{"formula": "In₂SnBi", "sg": "P4mm", "xc": "r²SCAN+rVV10", "cell volume V [Å³]": 110.7, "number of atoms in the cell": 4}
{"formula": "InSb₂AlAs₄", "sg": "I4̄", "xc": "PBEsol", "unit cell volume (16 atoms) [Å³]": 468.1, "volume per atom [Å³]": 29.26}
{"formula": "Cs3Mo2I9", "sg": "P63/mmc", "xc": "r²SCAN+U+rVV10", "unit-cell volume [Å³]": 1164, "number of formula units Z": 2, "volume per atom [Å³]": 41.56}
{"formula": "InZn", "sg": "Pmmn", "xc": "PET-MAD-S 1.6 (machine-learned potential)", "cell volume [Å³]": 82.69, "number of formula units Z": 2, "volume per atom [Å³]": 20.67}
{"formula": "BaSrMgS₂I₂", "sg": "I4mm", "xc": "MACE-MPA-0 (machine-learned potential)", "conventional cell volume (14 atoms) [Å³]": 438.8}
{"formula": "Rb₃TlBi₂Se₆", "sg": "C2/m", "xc": "r²SCAN+rVV10", "cell volume V [Å³]": 748.1, "number of formula units Z": 2, "volume per atom [Å³]": 31.17}
{"formula": "NaLi₂Y₃S₆", "sg": "C2/m", "xc": "r²SCAN", "unit cell volume [Å³]": 509.6, "number of formula units Z": 2, "volume per atom [Å³]": 21.23}
{"formula": "SrZnO₂", "sg": "Pnma", "xc": "r²SCAN+rVV10", "unit cell volume [Å³]": 217.1, "number of formula units Z": 4}
{"formula": "ScTlPo₂", "sg": "R3̄m", "xc": "r²SCAN", "cell volume (hexagonal axes, 12 atoms) [Å³]": 409.3, "volume per atom [Å³]": 34.11}
{"formula": "SrLa₂Se₄", "sg": "I4̄2d", "xc": "r²SCAN", "cell volume (28 atoms) [Å³]": 770.3}
{"formula": "YbCrTeO₆", "sg": "P3̄1c", "xc": "r²SCAN+U", "volume of the unit cell (Z = 2) [Å³]": 216.4}
{"formula": "Sc₇C₂Cl₁₀", "sg": "C2/m", "xc": "r²SCAN", "volume of the conventional unit cell (38 atoms) [Å³]": 774.1}